Simulation summary

cubic ordered Cd$_{0.125}$Zn$_{0.875}$Se in F$\bar{4}$3m, No. 216; HSE06 with spin-orbit coupling where it matters, at 300 K; m*$_{DOS}$,h (HSE06) 1.09 m₀